DFT results

Task: estimate the HSEsol result for beta-Sn [I41/amd].
Answer: DOS near E_F (about ±0.2 eV) 0.411 states/eV per atom and ⟨v_F⟩ 14.46 10⁵ m/s

Q: What does MS-B86bl give for a (100) slab of Au4InSb2Sn [I4/mmm] (8.5 Å film) (remark: doubtful)?
A: The DOS near E_F (about ±0.2 eV) is 0.410 states/eV per atom.

Q: What does AM05 give for Ni2CoTaO6 [R3]?
A: The DOS near E_F (about ±0.2 eV) is 0.719 states/eV per atom, the spin polarisation of the electronic states near the Fermi level is -79.66 % and the maximum site-projected spin moment is 2.664 μ_B.

Task: estimate the r2SCAN meta-GGA result for Pt2Se4Te2Zr [P-3m1].
Answer: DOS near E_F (about ±0.2 eV) 0.243 states/eV per atom

Q: What does rVV10 give for Mg2PdPtSi4Sr2 [C222] (+0.75% biaxial strain in the (100) plane)?
A: The DOS near E_F (about ±0.2 eV) is 0.334 states/eV per atom, the energy difference ΔE with respect to the unstrained lattice is 0.987 meV atom⁻¹ and the average in-plane stress (tensile positive) is 1.124 GPa.

Q: What does DFT (PBEsol) give for HfZrRuCo [F-43m]?
A: The DOS near E_F (about ±0.2 eV) is 0.655 states/eV per atom, the ⟨v_F⟩ is 3.764 10⁵ m/s, the spin polarisation of the electronic states near the Fermi level is 22.01 %, the Hill-averaged shear modulus G_H is 66.88 GPa, the Young's modulus (Voigt–Reuss–Hill average) is 178.6 GPa and the stiffness matrix element C11 is 274.1 GPa.

Q: What does rVV10 give for S3SeSnTa [P3m1]?
A: The DOS near E_F (about ±0.2 eV) is 0.385 states/eV per atom, the Hill-averaged shear modulus G_H is 22.91 GPa, the Young's modulus (Voigt–Reuss–Hill average) is 57.91 GPa, the stiffness matrix element C11 is 126.8 GPa, the stiffness matrix element C12 is 35.41 GPa and the stiffness matrix element C13 is 14.50 GPa.

Task: estimate the DFT (PBEsol) result for InSbSn [P3m1] (-1.5% uniaxial strain along [0001]).
Answer: DOS near E_F (about ±0.2 eV) 0.410 states/eV per atom

Q: What does DFT (PBEsol) give for BGa3N3P [Cm] (at 6 GPa)?
A: The DOS near E_F (about ±0.2 eV) is 0.048 states/eV per atom.

Task: estimate the HSE06 hybrid DFT result for AsTe2 [P-3m1] (remark: doubtful: the k-mesh, or the interpolation on it, may be too coarse).
Answer: DOS near E_F (about ±0.2 eV) 0.575 states/eV per atom and ⟨v_F⟩ 10.33 10⁵ m/s

Q: What does DFT (PBEsol) give for SrAu2Sn2 [P21/m]?
A: The DOS near E_F (about ±0.2 eV) is 0.441 states/eV per atom.

Q: What does DFT (PBEsol) give for Co2LaSiSn [I4mm]?
A: The DOS near E_F (about ±0.2 eV) is 0.769 states/eV per atom, the Hill-averaged shear modulus G_H is 58.92 GPa, the Young's modulus (Voigt–Reuss–Hill average) is 150.8 GPa, the stiffness matrix element C11 is 191.0 GPa, the stiffness matrix element C12 is 78.60 GPa and the stiffness matrix element C13 is 91.62 GPa.

Q: What does SCAN give for cubic BaFeO3 (+2.4% uniaxial strain along [111], other dimensions held)?
A: The DOS near E_F (about ±0.2 eV) is 0.140 states/eV per atom, the spin polarisation of the electronic states near the Fermi level is 66.46 % and the maximum site-projected spin moment is 3.474 μ_B.

Q: What does TASK give for CaCu2Ni [R3m]?
A: The DOS near E_F (about ±0.2 eV) is 0.410 states/eV per atom and the ⟨v_F⟩ is 6.214 10⁵ m/s.

Task: estimate the MS-B86bl result for GaSe2Y3 [Immm] (+2% biaxial strain in the (001) plane, other dimensions held).
Answer: DOS near E_F (about ±0.2 eV) 0.229 states/eV per atom

Q: What does HSE06 hybrid DFT give for Ge2Ir6Si [P-62m]?
A: The DOS near E_F (about ±0.2 eV) is 0.357 states/eV per atom.